Computed values

formula & space group & system & theory & remark & result \\
\hline
Ti2Pt2InSb & I-42d & holes & r2SCAN+SOC & The undoped crystal's own electrons and holes change the coefficient by 10 μV/K or more up to 10¹⁸ per cm³ at 600 K and up to 10¹⁹ at 900 K, and the second set's often at heavier doping and lower temperature too. Those values hang on the gap, and on giving electrons and holes the same relaxation time & Seebeck coefficient at 300 K and a carrier concentration of 1e+18 cm⁻³ 621 μV K⁻¹; Seebeck coefficient at 300 K and a carrier concentration of 1e+19 cm⁻³ 424 μV K⁻¹; Seebeck coefficient at 300 K and a carrier concentration of 1e+20 cm⁻³ 232 μV K⁻¹; Seebeck coefficient at 300 K and a carrier concentration of 1e+21 cm⁻³ 79 μV K⁻¹ \\
RbHI2 & I4/mcm, No. 140 & - & r2SCAN+D3(BJ)-ATM & - & enthalpy of formation -1.07 eV/atom \\
Ti4GeSi7 & I2_12_12_1, No. 24 & at a temperature of 600 K & DFT-r2SCAN & metallic, and in good metals electrons carry most of the heat; by r2SCAN, their part is 52 W/(m K) at 300 K; the lattice part leaves out scattering by electrons, so may be too high & lattice thermal conductivity κ_L in the a direction 5.3 W/m-K; lattice thermal conductivity along [010] 7.2 W/m-K; κ_L,c 5.0 W/m-K \\
Ag2ZnSnTe3S & Cm, No. 8 & - & HSE06+SOC & - & relaxation-time-normalized electrical conductivity of the undoped crystal at 300 K 0.00040 ×10¹⁸ per Ω m s; relaxation-time-normalized electrical conductivity of the undoped crystal at 600 K 0.057 ×10¹⁸ per Ω m s; relaxation-time-normalized electrical conductivity of the undoped crystal at 900 K 0.42 ×10¹⁸ per Ω m s \\
Y2SeS & R3m & - & DFT-r2SCAN & - & worst-axis resistivity scaling figure of merit ρ_0 × λ 176 ×10⁻¹⁶ Ω m² \\
MoNi7 & P-6m2 & - & DFT-r2SCAN & - & compression modulus 236 GPa \\
VBi & Pmma, No. 51 & - & r2SCAN+rVV10 & - & total spin magnetization with SOC 0.06 μB per formula unit \\
BiMnWO6 & Cc & - & r2SCAN+U & - & W 5d electron count per atom (filled states) 3.0; band center ε_5d − E_VBM of occupied W states -5.32 eV; O 2p electron count per atom (filled states) 4.9; band center ε_2p − E_VBM of occupied O states -3.58 eV \\
LiSiAsTe & Pca2_1, No. 29 & - & DFT-r2SCAN & - & compression modulus 34 GPa \\
Tl3Zn2PdF9 & P-3m1 & - & DFT-r2SCAN & - & average electron effective mass 4.00 m0 \\
C26H34Br2N2 & P-1, No. 2 & - & r2SCAN+rVV10 & - & bulk/shear modulus ratio 2.30; longitudinal sound velocity v_L 3.34 km/s; shear wave velocity 1.75 km/s; average sound velocity 1.96 km/s; Θ_D 281 K; κ_ph,min 0.88 W/m-K \\
YPt9In2 & P4/mmm, No. 123 & - & DFT-r2SCAN & - & total DOS at the Fermi energy calculated with SOC 0.70 per eV per atom \\
W2O3(PO4)2 & Pnma, No. 62 & Sb_W center, 4c site (0.2, 0.25, 0.6) & r2SCAN with HSE06 band edges & - & ε(1+/0) − E_v 1.26 eV; E_c − ε(1+/0) 2.70 eV; ε(0/1−) − E_v 2.74 eV; E_c − ε(0/1−) 1.22 eV \\
MgZnBi & C2/m & - & DFT (LDA) & - & theoretical band gap 0.00 eV \\
LaRhZnIn3 & Pmma & - & DFT-r2SCAN & - & R at λ = 450 nm 51 %; R at λ = 550 nm 60 %; R at λ = 633 nm 60 %; R at λ = 650 nm 59 % \\
PbLu2F8 & C2/m, No. 12 & - & DFT-r2SCAN & - & Lu 4f electron count per atom (filled states) 14; band center ε_4f − E_VBM of occupied Lu states -0.52 eV; F 2p electron count per atom (filled states) 5.6; band center ε_2p − E_VBM of occupied F states -2.19 eV \\